First-principles data

Compound, Space group, Theory, Energy of mixing from InSbTe3 and InSbSe3 in the R3m structure [meV/atom]
In₂Sb₂SeTe₅, Pm, HSE06+D3(BJ), -3.156